{"formula": "NbSb2Ti2", "sg": "Cmc21", "xc": "r2SCAN", "(ρλ)_max (worst transport axis) [×10⁻¹⁶ Ω m²]": 49.4}